DFT results

formula & space group & case & measured & functional & remark & result \\
\hline
stannite Cu2HgGeS4 & I-42m & (100) surface, 8.2 Å film & bulk Cu2HgGeS4 (high-temperature orthorhombic, Pmn21): band gap 1.6 eV & HSE06 hybrid DFT & - & calculated band gap 0.00 eV \\
Ba4Zr3TiO12 & P4/mmm & holes & - & HSE06+SOC & - & Seebeck coefficient at 600 K (doping 1e+18 per cm³) 808 μV/K; Seebeck coefficient at 600 K (doping 1e+19 per cm³) 610 μV/K; Seebeck coefficient at 600 K (doping 1e+20 per cm³) 411 μV/K; Seebeck coefficient at 600 K (doping 1e+21 per cm³) 215 μV/K \\
Ni$_3$Sn$_2$Zn$_2$ & R3m & - & - & r2SCAN meta-GGA & - & interband ε2 (3 eV) 11; interband ε2 (5 eV) 11 \\
Al$_2$Ba$_2$Bi$_3$ & C2/m & - & - & r²SCAN+rVV10 & - & states at Fermi level with spin-orbit coupling 0.17 per eV per atom \\
CdFeNpO6 & P42nm & - & - & r²SCAN+U & - & energy above hull 121 meV/atom; density 7.26 g/cm³ \\
CaCu$_3$Ga$_2$O$_{12}$Ru$_2$ & C2/m & - & - & r²SCAN+U & - & field gradient Vzz (Ca) -0.73 ×10²¹ V/m²; field gradient's asymmetry (Ca) 0.92; quadrupole coupling size (Ca) 0.720 MHz; highest NQR line (Ca) 0.140 MHz; field gradient Vzz (Ga) -4.96 ×10²¹ V/m²; field gradient's asymmetry (Ga) 0.23 \\
ZrAl2Ge2 & Cmcm & - & - & r2SCAN meta-GGA & - & interband ε2 (0.5 eV) 86; interband ε2 (0.75 eV) 42; interband ε2 (1 eV) 25; interband ε2 (1.25 eV) 24; interband ε2 (1.5 eV) 29; interband ε2 (2 eV) 38 \\
Ba2MgAg2 & C2/m & - & - & r2SCAN meta-GGA & - & energy of formation -0.22 eV per atom \\
InN$_3$Sc$_2$ & C2/c & - & - & HSE06 hybrid DFT & - & volume 11.7 Å³ per atom \\
CdCsDySe$_3$ & Cmcm & - & band gap 2.57 eV (single crystal, (010) face) & HSE06 hybrid DFT & 4f levels left out & calculated band gap 3.07 eV \\
FeSi-type RuSi & P213 & temperature: 300, carriers: electrons, doping: 19 & - & r2SCAN meta-GGA & - & mobility of electrons at 300 K by AMSET along the second-best axis 114 cm²/(V s); share of polar phonons in the pure crystal's scattering of electrons at 300 K 57 %; rate at which polar phonons scatter electrons in the pure crystal at 300 K 5.5 per ps; mobility with 10¹⁹ electrons per cm³ at 300 K by AMSET 76 cm²/(V s); conductivity with 10¹⁹ electrons per cm³ at 300 K by AMSET 196 S/cm; peak power factor with electrons at 300 K by AMSET along the best axis 459.4 μW/(cm K²) \\
Hf$_4$PdPt & P4/mmm & +1.5% biaxial (001) strain at constant perpendicular cell length & - & r2SCAN meta-GGA & - & density of states within about 0.2 eV of the Fermi level 0.550 states/eV per atom; mean in-plane stress, positive in tension 5.078 GPa \\